DFT results

With r²SCAN, we obtain for YScNi4 (F-43m, no. 216) a shear modulus of elasticity of 56.5 GPa, a Young's modulus of 149 GPa, a Poisson's ratio of 0.32, a mass per unit volume of 7.17 g/cc, a K of 141 GPa and an A^U of 0.26. With HSE, we obtain for Pb substituting for Li in RbLiMoO4 (Cc) (1 in 4) a substitution energy E_sub of 4.4 eV.